DFT results

Calculations on gallium germanium tungsten oxide glass (Ga₀.₅Ge₀.₃W₀.₂O₁.₉₅) with r2SCAN+rVV10 (remark: a learned potential made the glass) yield a mean Z*_Ga of 3.13 e, a mean Z*_Ge of 3.38 e, a mean Z*_O of -1.83 e and a mean Z*_W of 4.88 e.
Calculations on amorphous Hf85Lu9Sr6 oxynitride with 50% N with r2SCAN+rVV10 (remark: a learned potential made the glass) yield a mean Z*_Hf of 4.77 e, a mean Z*_Lu of 3.77 e, a mean Z*_N of -3.31 e, a mean Z*_O of -2.69 e and a mean Z*_Sr of 2.74 e.
Calculations on tin aluminum indium gallium oxide glass (Sn₀.₃₄Al₀.₃₂In₀.₂Ga₀.₁₄O₁.₆₇) with r2SCAN+rVV10 (remark: a learned potential made the glass) yield a mean Z*_Al of 2.92 e, a mean Z*_Ga of 2.96 e, a mean Z*_In of 3.28 e, a mean Z*_O of -2.01 e and a mean Z*_Sn of 4.00 e.
Calculations on an amorphous solid of 30.0% Li2O, 70.0% GeO2 by moles with r2SCAN+rVV10 (remark: a learned potential made the glass) yield a mean Z*_Ge of 3.27 e, a mean Z*_Li of 1.08 e and a mean Z*_O of -1.73 e.
Calculations on (Ge₀.₅₄Si₀.₂₆Ti₀.₂)O₂ glass with r2SCAN+rVV10 (remark: a learned potential made the glass) yield a mean Z*_Ge of 3.42 e, a mean Z*_O of -1.78 e, a mean Z*_Si of 3.45 e and a mean Z*_Ti of 4.11 e.
Calculations on S-As glass (18 at.% As, balance S) with r2SCAN+rVV10 (remark: a learned potential made the glass) yield a mean Z*_As of 1.70 e and a mean Z*_S of -0.37 e.
Calculations on Se-Sb-Ge-S glass (34 at.% Sb, 5 at.% Ge and 5 at.% S, balance Se) with r2SCAN+rVV10 (remark: a learned potential made the glass) yield a mean Z*_Ge of 2.59 e, a mean Z*_S of -2.02 e, a mean Z*_Sb of 3.14 e and a mean Z*_Se of -1.95 e.
With r2SCAN+rVV10, we obtain for Nb-Hf-O glass (cation ratio Nb:Hf = 76:24) (remark: a learned potential made the glass) a mean Z*_Hf of 5.51 e, a mean Z*_Nb of 6.04 e and a mean Z*_O of -2.48 e.
Calculations on amorphous Hf67Y33 oxynitride with 28% N with r2SCAN+rVV10 (remark: a learned potential made the glass) yield a mean Z*_Hf of 4.72 e, a mean Z*_N of -3.18 e, a mean Z*_O of -2.59 e and a mean Z*_Y of 3.88 e.